{"compound": "C10H8HgI2N2S2", "space_group": "C2/c", "method": "r2SCAN+rVV10", "m*h,a [m₀]": 0.79, "hole mass along the b-axis [m₀]": 11}
{"compound": "SbB3P2As2", "space_group": "P3m1", "method": "r2SCAN+D3(BJ)-ATM+SOC", "cell volume per atom [Å3/atom]": 15.6}